formula & space group & system & theory & remark & result \\
\hline
SrInAlS₄ & P4/nbm & - & PET-OMat-S (machine-learned potential) & - & E_f -1.27 eV/atom \\
Ti5Ge3 on F-terminated diamond(110) & - & - & r2SCAN with HSE06 band edges & this method failed its lab check & electron Schottky barrier 2.93 eV; hole Schottky barrier 2.36 eV \\
Ba₂Cu₂NpS₅ & C2/m & - & DFT (r2SCAN) & - & Vzz at the Ba nucleus -5.75 ×10²¹ V/m²; electric field gradient asymmetry η at the barium nucleus 0.83; absolute value of eQV_zz/h at the barium nucleus 32.8 MHz; maximum barium nuclear quadrupole resonance (NQR) frequency 18.2 MHz; Vzz at the Cu nucleus 1.89 ×10²¹ V/m²; electric field gradient asymmetry η at the copper nucleus 0.07 \\
BaAl2Te2Se2 & Cccm & holes & HSE06 + SOC & - & Seebeck coefficient α for a doping density of 1e+18/cm³ at 600 K 602 μV/K; Seebeck coefficient α for a doping density of 1e+19/cm³ at 600 K 404 μV/K; Seebeck coefficient α for a doping density of 1e+20/cm³ at 600 K 214 μV/K; Seebeck coefficient α for a doping density of 1e+21/cm³ at 600 K 68 μV/K \\
tetragonal BiOI & P4/nmm & - & r2SCAN+rVV10 & - & me* 0.31 m_0 \\
Tl2CuPaSe4 & P2/m & - & r2SCAN+rVV10 & - & DOS(EF) (with SOC) 0.07 per eV per atom \\
Rb2KSbBr6 & P21/c & - & r2SCAN+rVV10 & - & E_hull 16 meV per atom; energy of cohesion 2.91 eV/atom; crystal density 3.69 g/cm³; E_form (SOC) -1.477 eV/atom \\
SnO/PtSTe vdW heterojunction & - & - & r2SCAN+rVV10 & - & adhesion energy 12.0 meV/Å^2; separation between the two sheets 3.96 Å; interface dipole energy -0.0648 eV \\
C2/c BiO2(100) on Cm ScAl3N4(010) [wurtzite (11-20)] & - & - & r2SCAN+rVV10 & - & interfacial work of separation 2.24 J/m^2; shortest interatomic distance across the interface 1.75 Å; interface dipole potential -0.418 eV \\
Sr2NbVO6 & I4/m & - & r2SCAN+U & - & energy offset ΔE to the next same-spin valence band 0.00 eV \\
Li₂MgFeO₄ & P2/c & - & PBEsol+DMFT at 600 K & - & magnetic-ion PDOS normalized to the total DOS at the poorer DMFT gap edge (0 when the gap is absent or determined by a wide band) 44 % \\
Zr₆NiSn₂ & P6̄2m & - & DFT (r2SCAN) & metallic, and in good metals electrons carry most of the heat & bulk-to-shear modulus ratio 2.01; longitudinal sound velocity 5.18 km s⁻¹; transverse sound velocity 2.83 km s⁻¹; average speed of sound 3.16 km s⁻¹; Debye temperature 338 K; amorphous limit of the lattice thermal conductivity 0.78 W/mK \\